compound & space group & functional & bulk modulus [GPa] \\
\hline
Hf₄CoSi & I422 & PBEsol & 143 \\
Sc6Ni5Cu & Cmmm & r²SCAN & 113 \\
La₆Bi₃SbAs₂ & C2/m & r²SCAN+rVV10 & 59 \\
V₅B₂S & I4/mcm & r²SCAN & 251 \\
Sc3HfN4 & Cmmm & r²SCAN & 230 \\
TiNiGe & Pnma & r²SCAN & 172 \\
In₄GaAs₄Sb & Cm & PBEsol & 54 \\
Nb2Mn3Ir & P63/mmc & r²SCAN & 164 \\